When AuPb2 is calculated with r²SCAN, the volume change on forming from the elements is -1.48 %, the heat of formation is -23.61 kJ/mol and the energy above competing phases is -5.4 kJ/mol. When tetragonal Co2Ru3 (I4/mmm) (+1.2% uniaxial strain along [001]) is calculated with PBEsol+DMFT, the electronic heat capacity coefficient γ is 28.790 mJ/(mol K²). We ran r²SCAN on B2 ruthenium aluminide (RuAl) (Pm-3m) and found that its vibrational entropy (50 K) is 2.4 J/(mol K), its vibrational entropy (100 K) is 11.8 J/(mol K), its vibrational entropy (200 K) is 33.2 J/(mol K), its vibrational entropy (298 K) is 49.8 J/(mol K), its vibrational entropy (600 K) is 82.6 J/(mol K) and its vibrational entropy (1000 K) is 107.6 J/(mol K). When orthorhombic CrB4 (chromium tetraboride) (Immm) is calculated with PBEsol+DMFT, the electronic heat capacity coefficient γ is 1.300 mJ/(mol K²). When tetragonal Ti8ON4 (P-4m2) is calculated with r²SCAN, the vibrational entropy (50 K) is 8 J/(mol K), the vibrational entropy (100 K) is 44 J/(mol K), the vibrational entropy (200 K) is 143 J/(mol K), the vibrational entropy (298 K) is 233 J/(mol K), the vibrational entropy (600 K) is 428 J/(mol K) and the vibrational entropy (1000 K) is 586 J/(mol K). We ran r2SCAN+rVV10 on rhombohedral PtY2Te (R-3m) and found that its energy above hull is 64 meV/atom, its cohesive energy is 5.74 eV/atom, its states at Fermi level is 0.59 per eV per atom, its unenhanced Sommerfeld coefficient is 5.52 mJ/(mol K²), its density is 7.77 g/cm³ and its formation energy with spin-orbit coupling is -1.400 eV/atom. When hexagonal Zn9Cu2Zr (P6/mmm) is calculated with r²SCAN, the energy above hull is 65 meV/atom, the cohesive energy is 2.36 eV/atom, the states at Fermi level is 0.26 per eV per atom, the unenhanced Sommerfeld coefficient is 7.4 mJ/(mol K²) and the density is 7.79 g/cm³. We ran a learned potential, quasi-harmonic to first order, at constant pressure, on a structure that the potential relaxed and DFT didn't on orthorhombic Al2SiO5 (Pnnm) and found that its heat capacity at constant pressure at 300 K by a learned potential is 122.4 J/(mol K). In the lab, it shows a heat capacity of 122.8 J/(mol K) (andalusite, 298.15 K).